{"formula": "CdZnAl4O8", "sg": "F-43m", "xc": "PET-OMAD-S (machine-learned potential)", "cell volume V [Å³]": 562.0, "number of atoms in the cell": 56, "volume per atom [Å³]": 10.04}
{"formula": "zinc-blende GaN", "sg": "F-43m", "xc": "r2SCAN", "unit cell volume [Å³]": 91.56, "number of formula units Z": 4}